DFT results

formula; space group; theory; result
Mg3SnTe4; P2/c, #13; r2SCAN+rVV10 shifted to the HSE06 gap; "calculated blueshift of the absorption onset from the bandgap 0.76 eV; direct absorption edge (α = 10 μm⁻¹) 2.06 eV; direct contribution to the absorption coefficient at 589 nm 16 per μm; ideal solar conversion efficiency of a 0.5 micron thick PV cell without phonon-assisted absorption 11.8 %"
Sr8Ge3N4; Cc; r2SCAN+rVV10 shifted to the HSE06 gap; "calculated blueshift of the absorption onset from the bandgap 0.28 eV; direct absorption edge (α = 10 μm⁻¹) 1.79 eV; direct contribution to the absorption coefficient at 589 nm 37 per μm; ideal solar conversion efficiency of a 0.5 micron thick PV cell without phonon-assisted absorption 22.4 %"
Eu3(BO3)2; C2/c; r2SCAN shifted to the HSE06 gap; "calculated blueshift of the absorption onset from the bandgap 0.35 eV; direct absorption edge (α = 10 μm⁻¹) 2.95 eV; direct contribution to the absorption coefficient at 589 nm 0.00 per μm; ideal solar conversion efficiency of a 0.5 micron thick PV cell without phonon-assisted absorption 9.1 %"
Cu2FeLi3O6; C2/m, #12; r2SCAN+U shifted to the HSE06 gap; "calculated blueshift of the absorption onset from the bandgap 0.34 eV; direct absorption edge (α = 10 μm⁻¹) 2.82 eV; direct contribution to the absorption coefficient at 589 nm 0.00 per μm; ideal solar conversion efficiency of a 0.5 micron thick PV cell without phonon-assisted absorption 12.9 %"
CsRbSeTe; P3m1, #156; r2SCAN+rVV10 shifted to the HSE06 gap; "calculated blueshift of the absorption onset from the bandgap 1.90 eV; direct absorption edge (α = 10 μm⁻¹) 3.71 eV; direct contribution to the absorption coefficient at 589 nm 0.66 per μm; ideal solar conversion efficiency of a 0.5 micron thick PV cell without phonon-assisted absorption 7.6 %"
C12H18MoS6; P-1, #2; r2SCAN+rVV10 shifted to the HSE06 gap; "calculated blueshift of the absorption onset from the bandgap 0.04 eV; direct absorption edge (α = 10 μm⁻¹) 2.02 eV; ideal solar conversion efficiency of a 0.5 micron thick PV cell without phonon-assisted absorption 27.5 %"
CrNpMoO6; P-31c; r2SCAN+U shifted to the HSE06 gap; "calculated blueshift of the absorption onset from the bandgap 0.13 eV; direct absorption edge (α = 10 μm⁻¹) 1.78 eV; direct contribution to the absorption coefficient at 589 nm 21 per μm; ideal solar conversion efficiency of a 0.5 micron thick PV cell without phonon-assisted absorption 26.9 %"
AgCl6Hf; C2/m, #12; r2SCAN+rVV10 shifted to the HSE06 gap; "calculated blueshift of the absorption onset from the bandgap 0.06 eV; direct absorption edge (α = 10 μm⁻¹) 1.53 eV; direct contribution to the absorption coefficient at 589 nm 4.5 per μm; ideal solar conversion efficiency of a 0.5 micron thick PV cell without phonon-assisted absorption 29.9 %"
Ag2AlS4Sb; P1, #1; r2SCAN shifted to the HSE06 gap; "calculated blueshift of the absorption onset from the bandgap 0.34 eV; direct absorption edge (α = 10 μm⁻¹) 2.77 eV; direct contribution to the absorption coefficient at 589 nm 0.00 per μm; ideal solar conversion efficiency of a 0.5 micron thick PV cell without phonon-assisted absorption 14.6 %"
CuITe2; P2_1/c, #14; r2SCAN+rVV10 shifted to the HSE06 gap; "calculated blueshift of the absorption onset from the bandgap 0.17 eV; direct absorption edge (α = 10 μm⁻¹) 1.79 eV; direct contribution to the absorption coefficient at 589 nm 20 per μm; ideal solar conversion efficiency of a 0.5 micron thick PV cell without phonon-assisted absorption 26.4 %"
Br7Ta3Te; Cm, #8; r2SCAN+rVV10 shifted to the HSE06 gap; "calculated blueshift of the absorption onset from the bandgap 0.02 eV; direct absorption edge (α = 10 μm⁻¹) 1.58 eV; direct contribution to the absorption coefficient at 589 nm 0.00 per μm; ideal solar conversion efficiency of a 0.5 micron thick PV cell without phonon-assisted absorption 22.9 %"
K3La3HfSe8; R-3m; r2SCAN+rVV10 shifted to the HSE06 gap; "calculated blueshift of the absorption onset from the bandgap 0.40 eV; direct absorption edge (α = 10 μm⁻¹) 3.21 eV; direct contribution to the absorption coefficient at 589 nm 0.00 per μm; ideal solar conversion efficiency of a 0.5 micron thick PV cell without phonon-assisted absorption 7.6 %"
Cd2LaNaO4; I4/mmm, #139; r2SCAN shifted to the HSE06 gap; "calculated blueshift of the absorption onset from the bandgap 1.01 eV; direct absorption edge (α = 10 μm⁻¹) 3.83 eV; direct contribution to the absorption coefficient at 589 nm 0.095 per μm; ideal solar conversion efficiency of a 0.5 micron thick PV cell without phonon-assisted absorption 6.4 %"
K2N4NpPa; P2/m, #10; r2SCAN shifted to the HSE06 gap; "calculated blueshift of the absorption onset from the bandgap 0.39 eV; direct absorption edge (α = 10 μm⁻¹) 2.48 eV; direct contribution to the absorption coefficient at 589 nm 0.00 per μm; ideal solar conversion efficiency of a 0.5 micron thick PV cell without phonon-assisted absorption 10.7 %"
Ce2GaLiS5; Cmc2_1, #36; r2SCAN shifted to the HSE06 gap; "calculated blueshift of the absorption onset from the bandgap 0.25 eV; direct absorption edge (α = 10 μm⁻¹) 4.27 eV; direct contribution to the absorption coefficient at 589 nm 0.00 per μm; ideal solar conversion efficiency of a 0.5 micron thick PV cell without phonon-assisted absorption 13.7 %"
C13H10F3N3O2; P-1, #2; r2SCAN+rVV10 shifted to the HSE06 gap; "calculated blueshift of the absorption onset from the bandgap 0.04 eV; direct absorption edge (α = 10 μm⁻¹) 3.30 eV; direct contribution to the absorption coefficient at 589 nm 0.00 per μm; ideal solar conversion efficiency of a 0.5 micron thick PV cell without phonon-assisted absorption 2.3 %"